DFT-r2SCAN predicts that tetragonal ScPd2Sb in I4/mmm, tetragonal has an energy above hull of 91 meV/atom, a cohesive energy of 4.56 eV/atom, a states at Fermi level of 0.19 per eV per atom, an unenhanced Sommerfeld coefficient of 1.80 mJ/(mol K²), a density of 8.90 g/cm³ and a formation energy with spin-orbit coupling of -0.856 eV/atom. DFT-r2SCAN predicts that orthorhombic Ba3(CN2)2 in Immm, orthorhombic has an energy above hull of 37 meV/atom, a cohesive energy of 5.30 eV/atom, a states at Fermi level of 0.12 per eV per atom, an unenhanced Sommerfeld coefficient of 2.52 mJ/(mol K²) and a density of 4.75 g/cm³. DFT-r2SCAN gives tetragonal Pd5InSe in P4/mmm, tetragonal an energy above hull of 1 meV/atom, a cohesive energy of 4.04 eV/atom, a states at Fermi level of 0.46 per eV per atom, an unenhanced Sommerfeld coefficient of 7.56 mJ/(mol K²) and a density of 10.41 g/cm³. DFT-r2SCAN predicts that Ca6Al2Bi in Immm has an energy above hull of 77 meV/atom, a cohesive energy of 2.82 eV/atom, a states at Fermi level of 0.63 per eV per atom, an unenhanced Sommerfeld coefficient of 13.41 mJ/(mol K²), a density of 2.85 g/cm³ and a formation energy with spin-orbit coupling of -0.368 eV/atom.